Calculated properties

crystal; symmetry; theory; result
MoZn₃; P6₃/mmc; DFT-r2SCAN; product of resistivity and electron mean free path along the least favourable axis 79.2 ×10⁻¹⁶ Ω m²
ordered MnTe₀.₅Se₁.₅; Pm; r2SCAN+rVV10; "product of resistivity and electron mean free path along the least favourable axis 30.5 ×10⁻¹⁶ Ω m²; degree of spin polarization of the current 72 %"
Y2MgAu3Al4; P-4m2; DFT-r2SCAN; product of resistivity and electron mean free path along the least favourable axis 19.7 ×10⁻¹⁶ Ω m²
InTi₃Se₆; P-3m1; r2SCAN+rVV10; product of resistivity and electron mean free path along the least favourable axis 367 ×10⁻¹⁶ Ω m²
Zr₂IrSi₂; P4/mbm; DFT-r2SCAN; product of resistivity and electron mean free path along the least favourable axis 43.2 ×10⁻¹⁶ Ω m²
Y2CoNiAl4; Amm2; DFT-r2SCAN; product of resistivity and electron mean free path along the least favourable axis 25.1 ×10⁻¹⁶ Ω m²
ThCr2Si2-type SmIr₂Si₂; -; DFT-r2SCAN; product of resistivity and electron mean free path along the least favourable axis 20.4 ×10⁻¹⁶ Ω m²
Nb₆MoZn; I4/mmm; DFT-r2SCAN; product of resistivity and electron mean free path along the least favourable axis 10.7 ×10⁻¹⁶ Ω m²
Ti5In; P-62m; DFT-r2SCAN; "product of resistivity and electron mean free path along the least favourable axis 21.6 ×10⁻¹⁶ Ω m²; degree of spin polarization of the current 3 %"
SrLaIn; Pnma; DFT-r2SCAN; product of resistivity and electron mean free path along the least favourable axis 467 ×10⁻¹⁶ Ω m²
RuZnSn₄; I4/mcm; DFT-r2SCAN; product of resistivity and electron mean free path along the least favourable axis 66.7 ×10⁻¹⁶ Ω m²
Hf₂TiPt₉; P4/mmm; DFT-r2SCAN; product of resistivity and electron mean free path along the least favourable axis 74.3 ×10⁻¹⁶ Ω m²
YCo₂SiC; Cmcm; DFT-r2SCAN; product of resistivity and electron mean free path along the least favourable axis 27.7 ×10⁻¹⁶ Ω m²
MnPd₁₂Sn₃; P4/mmm; DFT-r2SCAN; "product of resistivity and electron mean free path along the least favourable axis 28.2 ×10⁻¹⁶ Ω m²; degree of spin polarization of the current 12 %"
La₃Ni₂Cu₂Si₄; Immm; DFT-r2SCAN; product of resistivity and electron mean free path along the least favourable axis 29.5 ×10⁻¹⁶ Ω m²
Zr2In3; Fdd2; DFT-r2SCAN; product of resistivity and electron mean free path along the least favourable axis 31.9 ×10⁻¹⁶ Ω m²